First-principles data

| Crystal | Symmetry | System | Theory | Remark | Result |
|---|---|---|---|---|---|
| FeCo₃Al₂ | P4/mmm, No. 123 | - | r2SCAN | - | ρλ along the worst axis 17.2 ×10⁻¹⁶ Ω m²; charge-current spin polarization Pj 74 % |
| Sr2SnVO6 | P21/c | (111) surface, ending in O (out of 4 O) over 3 O (out of 4 O) and O | r²SCAN+U | - | change in distance of the outermost O atoms from the slab midplane on relaxation -0.15 Å |
| SrCaSnN | Cmcm, No. 63 | - | r2SCAN | - | volume-normalised absorption cross-section of a small spherical particle in water over 400–700 nm 22 μm²/μm³; volume-normalised absorption cross-section of a small spherical particle in water over 700–1350 nm 4.9 μm²/μm³ |
| CaMg₂Rh | Pnma, No. 62 | - | r2SCAN | - | B0 57 GPa |
| C₁₆H₁₂B₂Mn₂O₆ | P2₁/c, No. 14 | - | r²SCAN+rVV10 shifted to the HSE06 gap | - | long-wavelength index of refraction 1.86; ε∞ 3.48; refractive index at a wavelength of 589 nm 1.92; long-wavelength Δn 0.080; Δn at 589 nm 0.103; Vd 23 |
| Ca₃Mn₂Si₄O₁₄ | C2/c, No. 15 | - | r²SCAN+U and HSE06 | - | ε∞ 3.15; ionic permittivity 7.93; refraction index 1.77; linear birefringence 0.085; below-gap reflectance 0.078; electronic part of the polarisability (αel) 27.1 Å³ per formula unit |
| K₄InI₃Br₂ | C2/m, No. 12 | +3% uniaxial strain along [010] | PBEsol | - | volume per atom 40 Å³ per atom |
| KWSbO₆ | Ima2, No. 46 | - | r2SCAN | - | DOS effective mass md* of the conduction band 1.9 m_0; effective density of states at the conduction band edge at 300 K 6.6e+19 cm^-3; energy separation to the next conduction band 0.77 eV; hole effective mass mh* 3.3 m_0; hole density-of-states effective mass 5.2 m_0; effective valence band density of states (300 K) 3e+20 cm^-3 |
| Zn₂OS | I4̄2d, No. 122 | H interstitial (Hᵢ), in the growth that favours it most | r²SCAN with HSE06 band edges | - | formation energy (EF = Eg/2) 0.83 eV |
| FeAsO₄ | Pmn2₁, No. 31 | - | r²SCAN+U | - | magnetization M 0.0 μB per atom |
| TmFe2Ge2 | I4/mmm | - | r2SCAN | - | spectral width of the indefinite-permittivity range 0.00 eV; average interband ε₂ between 800 and 2500 nm 26 |
| In₂Te₅ | I4/m, No. 87 | - | r²SCAN with spin–orbit coupling | The undoped crystal's own electrons and holes change the coefficient by 10 μV/K or more up to 10¹⁸ per cm³ at 900 K, and the second set's often at heavier doping and lower temperature too. Those values hang on the gap, and on giving electrons and holes the same relaxation time. r2SCAN usually makes a gap too narrow. HSE06 gives these bands a gap of 1.45 eV | intrinsic Seebeck coefficient at 600 K with DOS scattering -749 μV K⁻¹; intrinsic Seebeck coefficient at 900 K with DOS scattering -486 μV K⁻¹ |